Computed values

## alpha′-Ag3In in Pm-3m
r2SCAN results
frequency of the lowest Γ-point optical mode (negative values denote imaginary frequencies): 89.33 cm^-1
EPC constant λ: 0.361
mean free path of electrons at 300 K: 16.65 nm

## cubic Al7Co in Fm-3m
PET-OMat-S (machine-learned potential) results
frequency of the lowest Γ-point optical mode (negative values denote imaginary frequencies): 64.79 cm^-1

## rhombohedral Al4CdAs4S in R3m, -0.5% biaxial strain parallel to (10-10)
r2SCAN results
frequency of the lowest Γ-point optical mode (negative values denote imaginary frequencies): 41.00 cm^-1

## stannite SnHgCu2Se4
PET-OMat-S (machine-learned potential) results
frequency of the lowest Γ-point optical mode (negative values denote imaginary frequencies): 36.62 cm^-1

## alpha-Bi2Se3, -1.2% axial strain in the [11-20] direction
HSE06+D3(BJ) results
frequency of the lowest Γ-point optical mode (negative values denote imaginary frequencies): 44.29 cm^-1

## cubic GaNaCs2H6 in Fm-3m, fixed Cs2NaInH6 cell
PBEsol results
frequency of the lowest Γ-point optical mode (negative values denote imaginary frequencies): 68.57 cm^-1
optical birefringence (extraordinary minus ordinary): 0.000

## tetragonal Al2Ag2Sr in I4/mmm
PET-MAD-S 1.6 (machine-learned potential) results
frequency of the lowest Γ-point optical mode (negative values denote imaginary frequencies): 55.64 cm^-1

## rhombohedral InRbO2 in R-3m
BEEF-vdW results
frequency of the lowest Γ-point optical mode (negative values denote imaginary frequencies): 75.37 cm^-1

## BaB2HfO6 in R-3, +1% uniaxial strain along [11-20]
PBEsol results
frequency of the lowest Γ-point optical mode (negative values denote imaginary frequencies): 72.54 cm^-1

## trigonal Cu2Mg2Ba3As4 in P-3m1
r2SCAN results
frequency of the lowest Γ-point optical mode (negative values denote imaginary frequencies): 47.53 cm^-1

## tetragonal AuPtNb2 in I4/mmm
PBEsol results
frequency of the lowest Γ-point optical mode (negative values denote imaginary frequencies): 73.63 cm^-1
basal-plane resistivity due to electron-phonon scattering at 300 K: 12.27 uOhm cm
c-axis ρe-ph at 300 K: 15.88 uOhm cm
EPC constant λ: 0.474
mean free path of electrons at 300 K: 7.206 nm

## orthorhombic Al2Ti in Cmmm, -2% biaxial strain parallel to (100)
PET-MAD-S 1.6 (machine-learned potential) results
frequency of the lowest Γ-point optical mode (negative values denote imaginary frequencies): 215.8 cm^-1

## orthorhombic W2V2CN3 in Pmm2
PET-OMAD-S (machine-learned potential) results
frequency of the lowest Γ-point optical mode (negative values denote imaginary frequencies): 105.2 cm^-1

## hexagonal In3Ti4 in P6/mmm
SevenNet-0 (machine-learned potential) results
frequency of the lowest Γ-point optical mode (negative values denote imaginary frequencies): 59.54 cm^-1

## Ba4SbTe2Br in I4/mmm
SevenNet-l3i5 (machine-learned potential) results
frequency of the lowest Γ-point optical mode (negative values denote imaginary frequencies): -33.38 cm^-1

## Mg2Zn2STe3 in Pmm2
HSE06 results
frequency of the lowest Γ-point optical mode (negative values denote imaginary frequencies): 48.78 cm^-1

## tetragonal Sc2B3N5 in I-4m2, pressurized to 2 GPa
r2SCAN results
frequency of the lowest Γ-point optical mode (negative values denote imaginary frequencies): -162.1 cm^-1

## MnP-type WP
r2SCAN results
frequency of the lowest Γ-point optical mode (negative values denote imaginary frequencies): 124.6 cm^-1

## YNaGe2S4 in P2/m
PET-MAD-S 1.6 (machine-learned potential) results
frequency of the lowest Γ-point optical mode (negative values denote imaginary frequencies): -87.73 cm^-1

## trigonal TlCdCsCl6 in P312, +0.75% biaxial strain parallel to (0001)
PBEsol results
frequency of the lowest Γ-point optical mode (negative values denote imaginary frequencies): 40.33 cm^-1
average electronic part of the relative permittivity: 2.988
polarization-averaged long-wavelength refractive index: 1.728

## hexagonal ZnP2 in P63/mmc
optB88-vdW results
frequency of the lowest Γ-point optical mode (negative values denote imaginary frequencies): 49.94 cm^-1

## monoclinic Bi3Pt2Fe2Zr4Sb in C2
HSE06 results
frequency of the lowest Γ-point optical mode (negative values denote imaginary frequencies): 75.52 cm^-1

## AlMn2B2 MAB phase, +1% biaxial strain parallel to (001)
MACE-MPA-0 (machine-learned potential) results
frequency of the lowest Γ-point optical mode (negative values denote imaginary frequencies): 185.2 cm^-1

## tetragonal Mg2Rb2PAs in P4mm
PET-OMAD-S (machine-learned potential) results
frequency of the lowest Γ-point optical mode (negative values denote imaginary frequencies): 70.28 cm^-1

## Ba3MgO in Pm-3m
PET-OMAD-S (machine-learned potential) results
frequency of the lowest Γ-point optical mode (negative values denote imaginary frequencies): 39.18 cm^-1

## rhombohedral CaB2HfO6 in R-3c
SevenNet-l3i5 (machine-learned potential) results
frequency of the lowest Γ-point optical mode (negative values denote imaginary frequencies): 47.95 cm^-1

## orthorhombic Pt2Ta in Immm, pressurized to 6 GPa
EAM (force field) results
remark: doubtful: it relaxed to a cell whose proportions differ from the given one's by over 8%
frequency of the lowest Γ-point optical mode (negative values denote imaginary frequencies): 66.05 cm^-1

## rhombohedral COSe in R3m
r²SCAN+D3(BJ) results
frequency of the lowest Γ-point optical mode (negative values denote imaginary frequencies): 89.16 cm^-1

## Mn2Pb3Se2Te3 in R3m
SevenNet-l3i5 (machine-learned potential) results
remark: not the ground state
frequency of the lowest Γ-point optical mode (negative values denote imaginary frequencies): 29.75 cm^-1

## Sn3Ge5 in P-4m2, +1.5% biaxial strain in the (110) plane, other dimensions held
PET-MAD-S 1.6 (machine-learned potential) results
frequency of the lowest Γ-point optical mode (negative values denote imaginary frequencies): 50.43 cm^-1

## Li3Ti3Ir3SnSi2 in Imm2, +1.5% biaxial strain in the (100) plane
PBEsol results
frequency of the lowest Γ-point optical mode (negative values denote imaginary frequencies): 97.38 cm^-1

## orthorhombic S in Cmme
BEEF-vdW results
frequency of the lowest Γ-point optical mode (negative values denote imaginary frequencies): 49.26 cm^-1